- Ni$_{0.062}$Mg$_{0.938}$S [Fm$\bar{3}$m], random alloy: r2SCAN mean nearest neighbour distances (Mg–S) 2.60 Å, mean nearest neighbour distances (Ni–S) 2.52 Å
- Cu$_2$CdSi$_{0.875}$Ge$_{0.125}$S$_4$ [Pmn2$_1$], random alloy: r2SCAN mean nearest neighbour distances (Si–S) 2.15 Å, mean nearest neighbour distances (Ge–S) 2.24 Å
- Zn$_{0.743}$Hg$_{0.257}$Te [F$\bar{4}$3m], random alloy: r2SCAN+rVV10 mean nearest neighbour distances (Hg–Te) 2.80 Å, mean nearest neighbour distances (Zn–Te) 2.64 Å
- HgTe$_{0.881}$Se$_{0.119}$ [P3$_2$21], random alloy: r2SCAN+rVV10 mean nearest neighbour distances (Hg–Se) 2.56 Å, mean nearest neighbour distances (Hg–Te) 2.72 Å